DFT results

crystal  symmetry  theory  magnetic moment [μ_B/atom]
LiRuF4  Cmmm  r2SCAN+rVV10  0.00
Fe2NiS4  Imma  r2SCAN meta-GGA  0.26
monoclinic Cu2SiS3  -  HSE06 hybrid DFT  0.00
KH2PO4 (monobasic potassium phosphate)  Fdd2  r2SCAN meta-GGA  0.00
LiNa7Ge4O12  P2/m  r2SCAN meta-GGA  0.00
CoIBr  I212121  r2SCAN meta-GGA  0.00
Ga2ThC2  P-3m1  vdW-DF3-opt2  0.00
Mo3ZnSe4  P1  r2SCAN meta-GGA  0.00